First-principles data

compound  space group  theory  net moment per formula unit [μB]
Co1 Fe1  Pm-3m, #221  rSCAN  4.86